Computed values

| Formula | Space group | Case | Theory | Remark | Result |
|---|---|---|---|---|---|
| Tl4TiS4 | P21/c | - | r²SCAN+rVV10 | - | b-axis hole effective mass 2.1 m₀; effective mass of holes at 7° to the bc-plane normal 2.9 m₀; hole effective mass at 7 degrees from the crystallographic c direction 7.3 m₀ |
| Bi2Mo3O12 | P21/c | - | optB86b-vdW | - | lattice constant a 7.731 Å; unit-cell edge length b 11.433 Å; lattice constant c 11.862 Å; crystallographic angle β 114.79 ° |
| PbCoHBP2O9 | P-1 | - | r²SCAN+U | - | absolute value of the nuclear quadrupole coupling constant of boron 0.465 MHz; highest B NQR frequency 0.250 MHz |
| NbVO4 | P2/c | 300 K | r²SCAN+U | - | cubic force at classical thermal amplitudes (% of harmonic) 15; percentage contribution of four-phonon processes to the scattering of heat-carrying phonons 4; percentage contribution of tunneling to thermal conductivity 4 |
| Cs3AlAs2 | P21/c | - | r²SCAN+rVV10 | - | distance to the convex hull 3 meV atom⁻¹; cohesive energy per atom 2.72 eV atom⁻¹; mass density 4.02 g/cm³ |
| Hf6Ga2B | P-62m | - | DFT-r2SCAN | - | first-neighbor distance r(Hf–B) 2.47 Å; first-neighbor distance r(Hf–Ga) 2.86 Å |
| rocksalt PbSe | Fm-3m | Se self-interstitial (Se_i), optimal growth conditions for forming the defect | r²SCAN+rVV10 with HSE06 band edges | - | defect formation enthalpy with the Fermi energy at midgap 1.87 eV |
| ScZr2Rh3 | P4/mmm | - | DFT-r2SCAN | - | intraband plasma frequency 5.53 eV; root-mean-square Fermi velocity 4.98 ×10⁵ m/s; bulk resistivity × electron mean free path 8.46 ×10⁻¹⁶ Ω m²; minimum unscreened plasma frequency 5.40 eV; largest principal plasma frequency 5.78 eV; electrical resistivity times electron mean free path (ρ·λ) for transport along the best axis 8.31 ×10⁻¹⁶ Ω m² |
| RbK2Mg3H9 | R-3m | - | DFT-r2SCAN | - | distance to the convex hull 24 meV atom⁻¹; cohesive energy per atom 2.23 eV atom⁻¹; mass density 1.89 g/cm³ |
| SrCaMgP2 | Cmc21 | - | r²SCAN + spin-orbit coupling | - | Seebeck coefficient at zero doping and 900 K with 1/τ(E) ∝ DOS(E) -585 uV/K |
| NiRh2Ir | C2/m | - | DFT-r2SCAN | With all its spins parallel, the crystal lies 10 meV per spin above this order in r2SCAN, which is far less than in the model. So its spins don't follow the model, and none of these values can be relied on | mean combined spin moment of each Ni atom and the polarization it induces 0.85 Bohr magnetons |
| Ba2Ag5GaAl4 | Amm2 | - | DFT-r2SCAN | - | hyperbolic bandwidth 0.00 eV; average interband ε₂ between 800 and 2500 nm 34 |
| Mg (0001)/VC (110) | - | - | r²SCAN+rVV10 | - | metal–substrate distance 1.80 Å |
| La5Si3O | P63/mcm | B incorporated on the O sublattice (BO), 1/4 substitution | HSEsol | - | DOS within ~0.4 eV of E_F 0.431 states/eV per atom |
| ScMg2Ag | F-43m | (111) surface, ending in half a plane of Mg over Sc | DFT-r2SCAN | - | work function 3.32 eV |
| Zr2TiAgN | P4/mmm | - | DFT-r2SCAN | - | shear modulus 84.3 GPa; E 215 GPa; Poisson's ratio ν 0.27; mass density 7.04 g/cm³; bulk modulus (K) 158 GPa; universal elastic anisotropy (A_U) 0.26 |